Calculated properties

BEEF-vdW gives tetragonal NbCoNO (space group P4/nmm, tetragonal) a unit cell volume of 76.83 Å³, a number of formula units Z of 2 and a volume per atom of 9.604 Å³.

r2SCAN predicts that ZrCoCuSi2 (space group I-4m2) has a unit cell volume (Z = 2) of 138.2 Å³.

r2SCAN+rVV10 predicts that monoclinic AlGa3GeO8 (space group Cm, monoclinic) has a unit cell volume of 272.1 Å³, a number of atoms in the cell of 26 and a volume per atom of 10.47 Å³.

r2SCAN+rVV10 gives rhombohedral Li2VSbO6 (space group R3, rhombohedral) a unit cell volume (hexagonal axes, Z = 3) of 287.4 Å³ and a volume per atom of 9.580 Å³.

MACE-MPA-0 (machine-learned potential) predicts that orthorhombic Ni3Zn3Ga2 intermetallic (space group Pmmm, orthorhombic) has a unit cell volume (8 atoms) of 102.8 Å³ and a volume per atom of 12.85 Å³.

CHGNet 0.3.0 (machine-learned potential) predicts that hexagonal calcium zinc oxide (Ca5ZnO6) (space group P-6m2, hexagonal) has a unit cell volume (12 atoms) of 192.2 Å³.

r2SCAN+rVV10 gives triclinic C20H26MnN4O12S2 (space group P-1, triclinic) a unit cell volume of 585.0 Å³ and a number of formula units Z of 1.

LDA gives trigonal Mg2SiO4 (space group P-3m1, trigonal) a unit cell volume (Z = 2) of 141.6 Å³.

vdW-DF3-opt1 predicts that Pt3SSe5 (space group P31m) has a unit cell volume (Z = 1) of 178.4 Å³.

r2SCAN predicts that tetragonal thallium silver telluride (TlAgTe2) (space group P4/nmm, tetragonal) has a unit cell volume of 244.0 Å³ and a number of formula units Z of 2.

PET-OMat-S (machine-learned potential) predicts that PdAu2Sn2 (space group C2/c) has a unit cell volume of 410.4 Å³, a number of atoms in the cell of 20 and a volume per atom of 20.52 Å³.

LDA predicts that orthorhombic PbSi7C2Ge6 (space group Imm2, orthorhombic) has a unit cell volume of 578.4 Å³, a number of atoms in the cell of 32 and a volume per atom of 18.08 Å³.

r2SCAN gives orthorhombic Ba2Ni3Ir5 intermetallic (space group Pmc21, orthorhombic) a unit cell volume of 827.6 Å³ and a number of atoms in the cell of 40.

r2SCAN+rVV10 predicts that monoclinic potassium lanthanum vanadium oxide (KLaVO4) (space group P21/m, monoclinic) has a unit cell volume (14 atoms) of 243.9 Å³.

r2SCAN predicts that monoclinic Sn2PbGeSi4O16 (space group Cm, monoclinic) has a unit cell volume (Z = 2) of 467.9 Å³.

r2SCAN predicts that trigonal nickel chromium sulfide (NiCrS2) (space group P-3m1, trigonal) has a unit cell volume of 58.00 Å³, a number of formula units Z of 1 and a volume per atom of 14.50 Å³.

r2SCAN gives θ-TaN (space group P-6m2) a unit cell volume of 21.63 Å³ and a number of atoms in the cell of 2.

r2SCAN gives trigonal thallium sulfide (Tl2S) (space group P-3m1, trigonal) a unit cell volume (3 atoms) of 95.40 Å³ and a volume per atom of 31.80 Å³.

rigid-ion Morse (force field) predicts that tetragonal ordered Sn0.5Ge0.5O2 (space group I41md, tetragonal) has a unit cell volume of 256.5 Å³ and a number of atoms in the cell of 24.

PET-MAD-S 1.6 (machine-learned potential) predicts that HfSnO4 (space group Cmmm) has a unit cell volume of 147.9 Å³, a number of formula units Z of 2 and a volume per atom of 12.32 Å³.

r2SCAN+rVV10 predicts that TlHfSe2F (space group P21/m) has a unit cell volume (Z = 2) of 243.9 Å³ and a volume per atom of 24.39 Å³.

r2SCAN predicts that orthorhombic cesium rhenium oxide (Cs3ReO5) (space group Cmcm, orthorhombic) has a unit cell volume of 779.8 Å³ and a number of atoms in the cell of 36.

r2SCAN+D3(BJ)-ATM gives hexagonal potassium scandium oxide (KScO2) (space group P63/mmc, hexagonal) a unit cell volume (8 atoms) of 107.9 Å³.

PET-MAD-S 1.6 (machine-learned potential) predicts that tetragonal ordered GeS0.5Se0.5 (space group I41/amd, tetragonal) has a unit cell volume of 339.1 Å³ and a number of atoms in the cell of 16.

PBE predicts that NbTaCr2N2 (space group P4mm) (remark: doubtful) has a unit cell volume of 67.26 Å³ and a number of atoms in the cell of 6.

r2SCAN gives cubic barium silver bismuth oxide (Ba4AgBi3O12) (space group Im-3m, cubic) a unit cell volume of 633.2 Å³ and a number of formula units Z of 2.

PBEsol predicts that monoclinic Y6O3N2 (space group C2/m, monoclinic) has a unit cell volume of 337.2 Å³, a number of atoms in the cell of 22 and a volume per atom of 15.33 Å³.

r2SCAN predicts that Ti4CuO2 (space group Cmcm) has a unit cell volume (Z = 4) of 335.2 Å³.

r2SCAN predicts that ZrFe2SiC (space group Cmcm) has a unit cell volume of 250.6 Å³ and a number of formula units Z of 4.

HSE06+D3 predicts that trigonal titanium platinum sulfide (TiPtS4) (space group P-3m1, trigonal) has a unit cell volume of 232.5 Å³ and a number of formula units Z of 2.

EAM (force field) predicts that Pd2Pt7AuAg (space group Cm) has a unit cell volume of 332.1 Å³ and a number of formula units Z of 2.

PBE+D3(BJ) gives RbLaS2 (space group R-3m) a unit cell volume (hexagonal axes) of 361.6 Å³, a number of atoms in the cell of 12 and a volume per atom of 30.13 Å³.